Computed values

When monoclinic IrSnTe4 (space group No. 12) (+1.5% uniaxial deformation along [001]) is calculated with DFT (r2SCAN), the maximum first-shell Sn–neighbour separation r_max is 2.974 Å and the average transverse strain is -0.485 %.